CdSrBaAs$_{2}$ [Cmc2$_{1}$] | HSE06 | cell volume V (20 atoms) 613.1 Å³ | volume per atom 30.65 Å³
CrN [P-6m2] | PBEsol | cell volume V (2 atoms) 15.61 Å³
Sb$_{2}$Te$_{3}$ (antimony tritelluride) [P2$_{1}$/m] | r²SCAN+D4 | cell volume V (10 atoms) 314.7 Å³
Cs$_{3}$SbS$_{2}$F$_{4}$ [P-1] | r²SCAN+rVV10 | cell volume V (40 atoms) 1070 Å³
Ni$_{3}$Co$_{3}$Sb$_{2}$ [P4mm] | PBEsol | cell volume V 98.09 Å³ | number of formula units Z 1
Ni$_{3}$CuCs$_{4}$As$_{4}$ [P1] | r2SCAN | cell volume V (Z = 1) 367.3 Å³ | volume per atom 30.61 Å³
Zn$_{2}$RuZr$_{3}$ [P4/mmm] | r2SCAN | cell volume V (6 atoms) 107.9 Å³
Al$_{4}$Mn$_{5}$Ta [P4/mmm] | r2SCAN | cell volume V 144.5 Å³ | number of atoms in the cell 10
Mo$_{3}$Mn$_{2}$O$_{8}$ [P6$_{3}$mc] | B3LYP | cell volume V 305.2 Å³ | number of atoms in the cell 26 | volume per atom 11.74 Å³
Bi$_{3}$Ga$_{2}$AlRb$_{3}$H$_{3}$ [R3] | r2SCAN | cell volume V (hexagonal axes) 1007 Å³ | number of atoms in the cell 36
Pd$_{5}$FeAs [P4/mmm] | r2SCAN | cell volume V 107.2 Å³ | number of atoms in the cell 7 | volume per atom 15.32 Å³
LuScMn4C4 [F222] | r²SCAN+rVV10 | cell volume V 429.3 Å³ | number of formula units Z 4
Rb4ZrSe4 [P-43m] | PBEsol | cell volume V 331.9 Å³ | number of atoms in the cell 9
PtPdIr$_{8}$ [P4/m] | MACE-MPA-0 (machine-learned potential) | cell volume V 144.9 Å³ | number of atoms in the cell 10 | volume per atom 14.49 Å³
Ni$_{3}$Ir$_{3}$Ge$_{2}$Si$_{2}$ [Cm] | PET-OMat-S (machine-learned potential) | cell volume V (20 atoms) 286.1 Å³
U$_{3}$O$_{6}$F [P-1] | r2SCAN | cell volume V 248.2 Å³ | number of atoms in the cell 20